First-principles data

compound  symmetry  system  method  remark  result
VMo2Al  Ama2  -  r²SCAN  metallic, and in good metals electrons carry most of the heat  ratio of bulk to shear moduli (K/G) 1.89; compressional wave velocity 6.95 km/s; shear sound velocity 3.87 km/s; Debye sound velocity vD 4.31 km/s; T_Debye 525 K; amorphous limit of the lattice thermal conductivity 1.4 W/(m·K)
SrAg2GeSe4  I222  -  HSE06 + SOC  -  a-axis Seebeck coefficient αa (undoped, T = 600 K) -53 uV/K; a-axis Seebeck coefficient αa (undoped, T = 900 K) -29 uV/K; thermopower S (undoped, b direction, 600 K) 66 uV/K; thermopower S (undoped, b direction, 900 K) 73 uV/K; undoped c-axis Seebeck coefficient at 600 K -276 uV/K; undoped c-axis Seebeck coefficient at 900 K -200 uV/K
C20H14I2N4O2  P-1  -  r2SCAN+rVV10  -  oxygen electric field gradient (Vzz) -13.9 ×10²¹ V/m²; EFG asymmetry parameter η at the O site 0.40; unsigned quadrupole coupling constant (QCC) of O 8.58 MHz; highest NQR transition frequency for O 2.50 MHz; iodine electric field gradient (Vzz) 135 ×10²¹ V/m²; EFG asymmetry parameter η at the I site 0.04
Cu2CdGeTe4  I-42m  -  r2SCAN+rVV10  -  mean linear CTE at 300 K 9.2 ppm/K; mean coefficient of linear thermal expansion from 300 to 1000 K 9.7 ppm/K; coefficient of thermal expansion at 300 K in the full quasiharmonic approximation 9.8 ppm/K; thermal expansivity due to electrons 0.1 ppm/K; thermodynamic Gruneisen parameter (300 K) 1.04; rate of pressure rise with temperature at constant volume at 300 K 1.5 MPa/K
WC-type HfS(10-10) surface  -  -  RPBE  -  ΔE_C (RPBE) 1.15 eV
Sr4AgAuN  Cmcm  -  r²SCAN  -  worst-axis resistivity scaling figure of merit ρ0 × λ 36.1 ×10⁻¹⁶ Ω m²
α-Al2O3  R-3c  point defect Be_Al  PBE0  -  ε(+/2+) − Ev 0.75 eV; ε(0/+) − Ev 1.20 eV; ε(-/0) − Ev 1.56 eV
MgAg4Zn3  Pmm2  -  r²SCAN  -  D(EF) 0.26 per eV per atom
ThAs2  Pnma  electrons  HSE06 + SOC  -  max. power factor/τ (T = 300 K) 3.9 ×10¹⁰ W/(m K² s); max. power factor/τ (T = 600 K) 12 ×10¹⁰ W/(m K² s); max. power factor/τ (T = 900 K) 20 ×10¹⁰ W/(m K² s)
Cs2LiPO4  Cmc2_1  -  r²SCAN  signs depend on the cell's orientation  frequency-doubling coefficient d33 -1.71 pm/V; frequency-doubling coefficient d31 1.55 pm/V; frequency-doubling coefficient d32 -0.63 pm/V
CsCuRhF6  Imma  -  r2SCAN+U  -  E_f -2.2 eV/atom
Gd2Ge2O7  Fd-3m  -  r²SCAN  -  E_f -2.8 eV/atom
NbSe2Cl2  P-1  point defect H_i, in the growth that favours it most  r2SCAN+rVV10 with HSE06 band edges  -  E_form (EF at midgap) 1.46 eV
BiAlO4  Cmmm  -  HSE06  -  theoretical direct band gap 1.53 eV; theoretical E_gap with SO coupling 1.58 eV
Ca3GeO4Cl2  Pnma  -  r2SCAN + SOC  -  spin-splitting energy ΔE (VB) 0.00 meV; spin-splitting parameter α of the valence band 0.00 eV Å; conduction-band spin splitting 0.00 meV; spin-splitting strength α in the conduction band 0.00 eV Å
SrNbIr  P4/nmm  -  PBEsol+DMFT  -  largest lasting magnetic moment of any d shell in the paramagnetic regime 0.134 μ_B; largest unscreened (instantaneous) d-shell local moment 1.753 μ_B; quasiparticle mass enhancement factor m*/mb 1.063
Na2Ti2As2O  I4/mmm  -  PBE  in its own antiferromagnetic order  magnetization M 0.0 μ_B/atom
La2Ir4AsP3  P-4m2  -  r²SCAN  -  V/N 17 Å³ per atom
Mg3InN3  P6_3/mmc  -  r²SCAN  -  E_f -0.6 eV/atom
IrBiO4  P21/c  (001) surface, 7.3 Å film  vdW-DF-cx  -  electron work function 5.2 eV
La4N3S  R-3m  -  r²SCAN  -  C11 188 GPa; C12 77.4 GPa; C13 74.6 GPa; C33 190 GPa; C44 62.8 GPa; C14 -5.1 GPa
LaIn3Te4  R-3m  -  r2SCAN+rVV10  -  lanthanum electric field gradient (Vzz) -0.34 ×10²¹ V/m²; EFG asymmetry parameter η at the La site 0.00; unsigned quadrupole coupling constant (QCC) of La 1.67 MHz; highest NQR transition frequency for La 0.359 MHz
Dy2SiAt2  R-3m  -  r2SCAN+rVV10  -  in-plane (ab) electron effective mass 0.21 m0; effective mass of electrons along the crystallographic c axis 5.5 m0
Ba4Cd2Sb3P  Cm  -  HSE06  -  electron effective mass m* 0.70 m0